r2SCAN gives rhombohedral LuBi3O6 [R-3, #148] a cell volume (hexagonal axes) of 1013 Å³ and a number of formula units Z of 6.

PET-OMat-S (machine-learned potential) predicts that hexagonal CaLa2Ag3Au3 [P-62m, #189] has a volume of the conventional unit cell of 220.8 Å³, a number of atoms in the cell of 9 and a volume per atom of 24.53 Å³.

r2SCAN+rVV10 gives monoclinic C5H8IN3 [P21/c, #14] a unit cell volume of 752.1 Å³ and a number of formula units Z of 4.

r2SCAN gives tetragonal Ti12CuIn3 [P4/mmm, #123] a volume of the unit cell (16 atoms) of 284.5 Å³.

PET-MAD-S 1.6 (machine-learned potential) predicts that orthorhombic YInTe2 [Amm2, #38] has a conventional cell volume of 234.3 Å³ and a number of formula units Z of 2.

r2SCAN predicts that monoclinic SrCr2O5 [P21/m, #11] has a unit-cell volume of 205.2 Å³ and a number of formula units Z of 2.

PBEsol+U gives Li2TiN2 [P-3m1] a unit cell volume (5 atoms) of 43.80 Å³.

r2SCAN+D3(BJ) gives cubic Cu3Ga [Pm-3m, #221] a cell volume V (4 atoms) of 48.02 Å³.

SevenNet-l3i5 (machine-learned potential) gives Cu4Bi4Hf2O8Se3S [Amm2] a unit-cell volume (44 atoms) of 670.1 Å³.

r2SCAN predicts that monoclinic MgCd2Te3 [Cc, #9] has a cell volume (Z = 4) of 832.6 Å³ and a volume per atom of 34.69 Å³.

HSE06 gives monoclinic Lu2ScSn3O6 [C2/m, #12] a cell volume of 384.5 Å³, a number of atoms in the cell of 24 and a volume per atom of 16.02 Å³.

r2SCAN+D4 predicts that InTe [P-6m2] has a unit cell volume of 290.4 Å³ and a number of atoms in the cell of 8.

r2SCAN predicts that rhombohedral Ba3Mn2O8 [R-3m, #166] has a volume of the unit cell (hexagonal axes) of 606.5 Å³, a number of formula units Z of 3 and a volume per atom of 15.55 Å³.

PBEsol gives monoclinic Mg2PbSe2S [C2/m, #12] a unit cell volume of 263.2 Å³ and a number of atoms in the cell of 12.

HSE06+D3 gives AlInSi2S6 [P312] a cell volume (10 atoms) of 210.5 Å³.

r2SCAN gives Rh5NiIn6 [P2/m] a volume of the conventional unit cell (Z = 1) of 195.4 Å³.

PET-OMat-S (machine-learned potential) predicts that cubic BaY2O4 [Fd-3m, #227] has a cell volume of 1007 Å³, a number of formula units Z of 8 and a volume per atom of 17.97 Å³.

MACE-MPA-0 (machine-learned potential) predicts that Ba3SrZnAu [Pmm2] has a cell volume (Z = 1) of 261.9 Å³ and a volume per atom of 43.66 Å³.

r2SCAN+rVV10 predicts that tetragonal TiTe4 [P4/mcc, #124] has a cell volume V of 292.6 Å³, a number of atoms in the cell of 10 and a volume per atom of 29.26 Å³.

PBE gives LiAlS2 [P3m1] a unit cell volume (Z = 1) of 80.71 Å³.

PBE predicts that HfWO2 [P-6] has a unit cell volume (Z = 3) of 144.4 Å³.

r2SCAN+D3(BJ)-ATM predicts that Na2Cu2HfTe4 [C2/m] has a cell volume (18 atoms) of 452.1 Å³ and a volume per atom of 25.12 Å³.

r2SCAN+rVV10 gives Ni2GeSi [Pmc21] a unit cell volume of 99.91 Å³, a number of atoms in the cell of 8 and a volume per atom of 12.49 Å³.

EAM (force field) predicts that tetragonal MgTaPt6 [P4/mmm, #123] has a unit-cell volume of 126.5 Å³, a number of formula units Z of 1 and a volume per atom of 15.81 Å³.

r2SCAN+rVV10 predicts that triclinic C10H11NTe [P-1, #2] has a conventional cell volume (46 atoms) of 477.5 Å³.

PBEsol gives rhombohedral CoCuNiSi3 [R3m, #160] a volume of the unit cell (hexagonal axes, 18 atoms) of 230.6 Å³.

MS2 gives HfZrMo4 [F-43m] a unit-cell volume (24 atoms) of 429.3 Å³.

r2SCAN predicts that rhombohedral Ca4Pt4SiGe3 [R3, #146] has a unit-cell volume (hexagonal axes) of 796.7 Å³ and a number of atoms in the cell of 36.

HSE06 gives hexagonal Ta6FeSb2 [P-62m, #189] a cell volume of 160.1 Å³ and a number of formula units Z of 1.

r2SCAN predicts that monoclinic CdS2O7 [P21/c, #14] has a cell volume (40 atoms) of 561.2 Å³.

r2SCAN predicts that rhombohedral Si5C2Ge3 [R3m, #160] has a unit cell volume (hexagonal axes) of 497.0 Å³, a number of formula units Z of 3 and a volume per atom of 16.57 Å³.

LDA gives LiYS2 [I41/amd] a volume of the unit cell of 307.8 Å³, a number of formula units Z of 4 and a volume per atom of 19.24 Å³.